We ran r²SCAN on SrCaAu (I4mm, No. 107) and found that its optical reflectivity R at 450 nm is 45 %, its optical reflectivity R at 550 nm is 77 %, its optical reflectivity R at 633 nm is 76 % and its optical reflectivity R at 650 nm is 75 %. We ran r²SCAN on Hf (P6_3/mmc, No. 194) and found that its optical reflectivity R at 450 nm is 51 %, its optical reflectivity R at 550 nm is 49 %, its optical reflectivity R at 633 nm is 52 % and its optical reflectivity R at 650 nm is 53 %. When Mg4NbPd5 (P4/mmm, No. 123) is calculated with r²SCAN, the optical reflectivity R at 450 nm is 54 %, the optical reflectivity R at 550 nm is 65 %, the optical reflectivity R at 633 nm is 67 % and the optical reflectivity R at 650 nm is 67 %. We ran r²SCAN on Ti2Pd6Au (C2/m) and found that its optical reflectivity R at 450 nm is 65 %, its optical reflectivity R at 550 nm is 62 %, its optical reflectivity R at 633 nm is 59 % and its optical reflectivity R at 650 nm is 59 %. We ran r2SCAN+rVV10 on BiCrSe2 (R-3m, No. 166) and found that its optical reflectivity R at 450 nm is 42 %, its optical reflectivity R at 550 nm is 44 %, its optical reflectivity R at 633 nm is 42 % and its optical reflectivity R at 650 nm is 42 %. When MgRh2Al (Fm-3m, No. 225) is calculated with r²SCAN, the optical reflectivity R at 450 nm is 47 %, the optical reflectivity R at 550 nm is 52 %, the optical reflectivity R at 633 nm is 55 % and the optical reflectivity R at 650 nm is 55 %. We ran r²SCAN on ScTiSi (P-62m, No. 189) and found that its optical reflectivity R at 450 nm is 50 %, its optical reflectivity R at 550 nm is 47 %, its optical reflectivity R at 633 nm is 47 % and its optical reflectivity R at 650 nm is 49 %. When Mg6PdIn (P4/mmm, No. 123) is calculated with r²SCAN, the optical reflectivity R at 450 nm is 79 %, the optical reflectivity R at 550 nm is 78 %, the optical reflectivity R at 633 nm is 79 % and the optical reflectivity R at 650 nm is 80 %.